Simulation summary

r²SCAN gives the Ti-Nb-Pt compound Ti4Nb3Pt2 (P-3m1) an average Bader volume of Ti of 10.5 Å³, an average Bader volume of Nb of 17.9 Å³ and an average Bader volume of Pt of 25.1 Å³.
r²SCAN gives CaLaPtGa (Amm2) an average Bader volume of Ca of 15.2 Å³, an average Bader volume of La of 24.6 Å³, an average Bader volume of Pt of 33.4 Å³ and an average Bader volume of Ga of 29.2 Å³.
r²SCAN predicts that Ta12O29(AsO4) (C2) has an average Bader volume of Ta of 9.3 Å³, an average Bader volume of As of 7.3 Å³ and an average Bader volume of O of 15.0 Å³.
r²SCAN gives TaFeP2 (tantalum iron phosphide) (Pnma) an average Bader volume of Ta of 12.7 Å³, an average Bader volume of Fe of 10.3 Å³ and an average Bader volume of P of 16.2 Å³.
r²SCAN+rVV10 gives Hg2BrCl (I4mm) an average Bader volume of Hg of 27.0 Å³, an average Bader volume of Br of 31.5 Å³ and an average Bader volume of Cl of 28.1 Å³.
r²SCAN predicts that La2FeCo3 (Cm) has an average Bader volume of La of 20.1 Å³, an average Bader volume of Fe of 14.9 Å³ and an average Bader volume of Co of 15.9 Å³.
r²SCAN+rVV10 predicts that Ti4GeTe8 (R3m) has an average Bader volume of Ti of 11.6 Å³, an average Bader volume of Ge of 22.3 Å³ and an average Bader volume of Te of 36.1 Å³.
r²SCAN predicts that PdPt2B (palladium platinum boride) (Pnma) has an average Bader volume of Pd of 14.5 Å³, an average Bader volume of Pt of 16.3 Å³ and an average Bader volume of B of 5.8 Å³.
r²SCAN gives the Ta-Co-Ni compound TaCoNi6 (P4/mmm) an average Bader volume of Ta of 12.2 Å³, an average Bader volume of Co of 10.6 Å³ and an average Bader volume of Ni of 11.3 Å³.
r²SCAN+U gives SnCrLaSrO6 (Pc) an average Bader volume of Sr of 15.5 Å³, an average Bader volume of La of 17.7 Å³, an average Bader volume of Cr of 7.6 Å³, an average Bader volume of Sn of 9.4 Å³ and an average Bader volume of O of 12.6 Å³.
r²SCAN predicts that Y4P3Se (I4/mmm) has an average Bader volume of Y of 15.2 Å³, an average Bader volume of P of 31.2 Å³ and an average Bader volume of Se of 30.4 Å³.
r²SCAN predicts that the Sr-Pt-Ga compound SrPtGa (P6_3/mmc) has an average Bader volume of Sr of 19.2 Å³, an average Bader volume of Pt of 32.8 Å³ and an average Bader volume of Ga of 20.3 Å³.
r²SCAN gives the Mg-Ti-Ir compound MgTi4Ir5 (P4/mmm) an average Bader volume of Mg of 5.1 Å³, an average Bader volume of Ti of 8.7 Å³ and an average Bader volume of Ir of 21.8 Å³.
r²SCAN+rVV10 gives Sc4Bi2AsTe (P2/m) an average Bader volume of Sc of 12.2 Å³, an average Bader volume of Bi of 39.0 Å³, an average Bader volume of As of 33.2 Å³ and an average Bader volume of Te of 37.0 Å³.
r²SCAN+rVV10 predicts that Cs2RbSnSb2 (cesium rubidium tin antimonide) (Ibam) has an average Bader volume of Cs of 45.6 Å³, an average Bader volume of Rb of 30.1 Å³, an average Bader volume of Sn of 30.1 Å³ and an average Bader volume of Sb of 56.8 Å³.
r²SCAN predicts that the Ca-La-Ga compound Ca4LaGa5 (P4/mmm) has an average Bader volume of Ca of 14.8 Å³, an average Bader volume of La of 24.7 Å³ and an average Bader volume of Ga of 32.8 Å³.